[r2SCAN meta-GGA] AlTaO4 [I41md]: quadrupole coupling size (Ta) = 1382 MHz, highest NQR line (Ta) = 282 MHz
[r²SCAN+rVV10] Sr2ZnSbP [Cmc2_1]: quadrupole coupling size (Sb) = 116 MHz, highest NQR line (Sb) = 32.4 MHz, field gradient Vzz (P) = 4.21 ×10²¹ V/m², field gradient's asymmetry (P) = 0.66
[r2SCAN meta-GGA] NbAs (niobium arsenide) [P6_3/mmc]: quadrupole coupling size (As) = 16.7 MHz, highest NQR line (As) = 8.37 MHz
[r2SCAN meta-GGA] MgZrRuRh [P4mm]: quadrupole coupling size (Zr) = 3.50 MHz, highest NQR line (Zr) = 1.05 MHz, field gradient Vzz (Ru) = 0.96 ×10²¹ V/m², field gradient's asymmetry (Ru) = 0.00, quadrupole coupling size (Ru) = 10.7 MHz, highest NQR line (Ru) = 3.22 MHz
[r2SCAN meta-GGA] BaLaCuO3 [Cmcm]: quadrupole coupling size (La) = 104 MHz, highest NQR line (La) = 21.2 MHz, field gradient Vzz (Cu) = -12.6 ×10²¹ V/m², field gradient's asymmetry (Cu) = 0.24, quadrupole coupling size (Cu) = 67.1 MHz, highest NQR line (Cu) = 33.9 MHz
[r2SCAN meta-GGA] LiCeCuS3 [P2_1/m]: quadrupole coupling size (Cu) = 1.33 MHz, highest NQR line (Cu) = 0.737 MHz
[r2SCAN meta-GGA] Mg2Sc3TiS8 [R-3m]: quadrupole coupling size (Sc) = 2.27 MHz, highest NQR line (Sc) = 0.474 MHz, field gradient Vzz (Ti) = -6.99 ×10²¹ V/m², field gradient's asymmetry (Ti) = 0.00, quadrupole coupling size (Ti) = 41.7 MHz, highest NQR line (Ti) = 8.94 MHz
[r2SCAN meta-GGA] CaMgSn [P-62m]: quadrupole coupling size (Mg) = 2.83 MHz, highest NQR line (Mg) = 0.782 MHz